Calculated properties

- Cu<sub>2</sub>Te<sub>2</sub>O<sub>5</sub>Br<sub>2</sub> (#81): DFT (r2SCAN) sizes of spin moments (with spin-orbit coupling, Cu) 0.62 μB
- NaLiHgTe<sub>2</sub> (#119): DFT (PBEsol) (remark: without LO-TO splitting) highest zone-center phonon 276 cm⁻¹
- LaTh3S4 (Cmmm): DFT (r2SCAN) formation energy -2.13 eV per atom
- ZnBe3Te4 (I-42m), temperature: 300, mass of: Zn, mass: 9.0: Boltzmann equation in the hybrid HSE06, with Zn's mass set to 9 mean lattice thermal conductivity at 300 K by the Boltzmann equation in HSE06, with one element's mass changed 41.34 W/(m K), lattice thermal conductivity in its best direction at 300 K by the Boltzmann equation in HSE06, with one element's mass changed 42.32 W/(m K), lattice thermal conductivity in its worst direction at 300 K by the Boltzmann equation in HSE06, with one element's mass changed 39.37 W/(m K), ratio of the best direction's lattice thermal conductivity to the worst's at 300 K by the Boltzmann equation in HSE06, with one element's mass changed 1.07, mean lattice thermal conductivity with one isotope of each element at 300 K by the Boltzmann equation in HSE06, with one element's mass changed 60.10 W/(m K), mean width of the phonons, as a share of their frequency, at 300 K by the Boltzmann equation in HSE06, with one element's mass changed 0.34 %
- La3RhPd2In2Sn (Amm2): DFT (r2SCAN) (remark: metallic, and in good metals electrons carry most of the heat) bulk over shear modulus 3.00, longitudinal sound speed 3.82 km/s, transverse sound speed 1.84 km/s, mean sound speed 2.07 km/s, Debye temperature 214 K, minimum lattice thermal conductivity 0.50 W/(m K)
- SrCeGe2O7 (C2): DFT (r2SCAN) energy above hull 41 meV/atom, cohesive energy 5.66 eV/atom, density 4.83 g/cm³
- Sr3CaO4 (Pm-3m): DFT (r2SCAN) electron Frohlich coupling 3.27, electron polaron binding 173 meV, electron polaron mass 1.1 m_e, hole Frohlich coupling 5.33, hole polaron binding 293 meV, mean longitudinal polar phonon 51 meV
- La<sub>3</sub>Al<sub>4</sub> (#63): DFT (r2SCAN) states at the Fermi level per eV per atom of its element (La 5d) 0.79, states at the Fermi level per eV per atom of its element (La 4f) 0.073, states at the Fermi level per eV per atom of its element (Al 3p) 0.29
- C12H24CaCl2N6O7 (C2): r2SCAN+rVV10 (remark: without LO-TO splitting) highest zone-center phonon 3688 cm⁻¹
- two-layer pseudowollastonite (calcium metasilicate), chlorine atom occupying an oxygen lattice site, site (0.23, 0.4, 0.39), multiplicity 8, Wyckoff letter f: DD-RSH-CAM transition level above valence band (+1/-1) 6.41 eV, transition level below conduction band (+1/-1) 2.51 eV
- Zn<sub>3</sub>InSi (#6): DFT (r2SCAN) volume 18.1 Å³ per atom
- ScZr2Co (Pnma), (100) surface, 15.4 Å film: DFT (PBEsol) surface energy 1.92 J/m²
- CaFeAuP (#129): DFT (r2SCAN) formation energy -0.73 eV per atom
- orthorhombic calcium titanate: GW (G0W0 from r2SCAN) calculated band gap 4.28 eV; vs experiment: band gap 3.5 eV (powder)
- NpZr<sub>3</sub>N<sub>6</sub> (#148): r2SCAN shifted to the HSE06 gap refractive index at 589 nm (across c) 3.17, refractive index at 589 nm (along c) 3.20
- Sc<sub>3</sub>Pt<sub>2</sub>In<sub>3</sub> (#189): DFT (r2SCAN) absorption of a small sphere in water (400 to 700 nm) 18 μm²/μm³, absorption of a small sphere in water (700 to 1350 nm) 3.8 μm²/μm³
- BaSnO<sub>2</sub> (#14): DFT (r2SCAN) elastic constant (C44) 33.1 GPa, elastic constant (C55) 26.8 GPa, elastic constant (C66) 26.9 GPa, elastic constant (C15) -3.4 GPa, elastic constant (C25) -6.7 GPa, elastic constant (C35) -0.6 GPa
- Ba<sub>8</sub>NiAu<sub>2</sub> (#12): r2SCAN+rVV10 density 4.75 g/cm³
- CoGa<sub>2</sub>O<sub>4</sub> (cobalt gallate) (#74): r2SCAN+U field gradient Vzz (Co) 10.8 ×10²¹ V/m², field gradient's asymmetry (Co) 0.78, quadrupole coupling size (Co) 109 MHz, highest NQR line (Co) 21.9 MHz
- BiSnSe<sub>3</sub> (#11): r2SCAN+rVV10 interband ε2 (0.5 eV) 13, interband ε2 (0.75 eV) 4.0, interband ε2 (1 eV) 1.7, interband ε2 (1.25 eV) 5.7, interband ε2 (1.5 eV) 9.2, interband ε2 (2 eV) 8.6
- Lu<sub>4</sub>Co<sub>3</sub>RuO<sub>14</sub> (#166): r2SCAN+U formation energy -2.39 eV per atom
- Te3Br (P-1): r2SCAN+rVV10 formation energy -0.09 eV per atom
- ZrNi<sub>2</sub>ZnAl<sub>4</sub> (#139): DFT (r2SCAN) electrons per atom (filled shells, Al 3p) 2.4, band centre from the Fermi level (filled shells, Al 3p) -3.79 eV
- cubic copper niobium selenide (110)/orthorhombic perovskite yttrium scandate (001): r2SCAN+rVV10 shortest distance across 1.89 Å
- MgZr<sub>4</sub>Rh<sub>5</sub> (#123): DFT (r2SCAN) plasma frequency 4.63 eV, rms Fermi velocity 4.44 ×10⁵ m/s, resistivity times mean free path 10.8 ×10⁻¹⁶ Ω m², lowest plasma frequency 2.83 eV, highest plasma frequency 5.31 eV, resistivity times mean free path along best axis 8.46 ×10⁻¹⁶ Ω m²
- Sc<sub>4</sub>Pt<sub>2</sub>Ga (#166): DFT (r2SCAN) states at the Fermi level 0.62 per eV per atom
- Gd<sub>3</sub>Mg<sub>3</sub>CuAl<sub>2</sub> (#189): DFT (r2SCAN) resistivity times mean free path along worst axis 76.9 ×10⁻¹⁶ Ω m²
- PbVO2(SeO3)F (Pbca): PBE+D3 formation energy -1.72 eV per atom
- D022 VNi<sub>3</sub>: vdW-DF3-opt2 formation energy -0.26 eV per atom
- CsNiBr<sub>3</sub> (cesium nickel bromide) (#194): r2SCAN+U+rVV10 Curie Weiss temperature -30 K; vs experiment: Curie-Weiss temperature -95 K
- CaMgPtSn (#36): DFT (r2SCAN) plasma frequency 3.85 eV, rms Fermi velocity 5.96 ×10⁵ m/s, resistivity times mean free path 21.3 ×10⁻¹⁶ Ω m², lowest plasma frequency 3.37 eV, highest plasma frequency 4.17 eV, resistivity times mean free path along best axis 18.4 ×10⁻¹⁶ Ω m²
- ZnAs<sub>2</sub>O<sub>4</sub> in bilayer form: r2SCAN+rVV10 (remark: this method failed a lab check: normal stiffness) normal stiffness 85.1 GPa/nm